| Compound | Symmetry | Theory | rms displacement of O along one axis at 0 K [pm] | rms displacement of O along one axis at 300 K [pm] | rms displacement of Se along one axis at 0 K [pm] | rms displacement of Se along one axis at 300 K [pm] | rms displacement of Bi along one axis at 0 K [pm] | rms displacement of Bi along one axis at 300 K [pm] |
|---|---|---|---|---|---|---|---|---|
| Bi2O2Se | I4/mmm | r2SCAN | 5.7 | 9.0 | 5.0 | 12.2 | 3.5 | 10.3 |